First-principles data

formula & space group & theory & result \\
\hline
Na2MgI4 & I4/mmm & BLYP & unit cell volume (14 atoms) 590.9 Å³ \\
In4GaAs2Sb3 & R3m & MACE-MPA-0 (machine-learned potential) & unit cell volume (hexagonal axes) 968.5 Å³; number of atoms in the cell 30 \\
zinc-blende GeSi & - & GGA-PBE & unit cell volume 177.0 Å³; number of formula units Z 4 \\
C6H2BrClI2 & P21 & r2SCAN+rVV10 & unit cell volume 896.6 Å³; number of atoms in the cell 48 \\
GeSiSn2 & C2/m & r²SCAN & unit cell volume 447.5 Å³; number of formula units Z 4 \\
AlBeIr & Fdd2 & r²SCAN & unit cell volume 288.0 Å³; number of atoms in the cell 24; volume per atom 12.00 Å³ \\
C8H14N4O6P2 & P-1 & r2SCAN+rVV10 & unit cell volume 614.0 Å³; number of formula units Z 2 \\
Al4Cu2Ir & Cmmm & OFR2 & unit cell volume 199.1 Å³; number of atoms in the cell 14; volume per atom 14.22 Å³ \\